With r2SCAN, we obtain for Cu3Pt12Mo (P4/mmm) a Drude plasma frequency of 3.71 eV, a v_F,rms of 3.03 ×10⁵ m/s, a bulk resistivity × electron mean free path of 11.8 ×10⁻¹⁶ Ω m², a ħω_p,min of 2.94 eV, a maximum plasma energy ħω_p of 4.04 eV and an electrical resistivity times electron mean free path (ρ·λ) for transport along the best axis of 9.86 ×10⁻¹⁶ Ω m².
Calculations on Mo2CrSi (Ama2) with r2SCAN yield a largest spin magnetic moment in an atom-centered sphere of 1.32 μB, an avg. spin splitting (VBM − 1 eV to VBM) of 0.128 eV, an average spin splitting in the lowest 1 eV of unoccupied states of 0.14 eV and a largest transport spin polarization of 22 %.